Simulation summary

Crystal & Space group & Theory & Result \\
\hline
C18H18CoN4O6 & P-1, triclinic & r2SCAN+rVV10 & C 2p electron count per atom (filled states) 2.6; centre of gravity of the occupied C 2p states with respect to the top of the valence band -5.80 eV; O 2p electron count per atom (filled states) 4.8; centre of gravity of the occupied O 2p states with respect to the top of the valence band -5.02 eV \\
V2O5 & Pnma & r2SCAN+rVV10 & V 3d electron count per atom (filled states) 2.9; centre of gravity of the occupied V 3d states with respect to the top of the valence band -3.04 eV; O 2p electron count per atom (filled states) 4.7; centre of gravity of the occupied O 2p states with respect to the top of the valence band -2.16 eV \\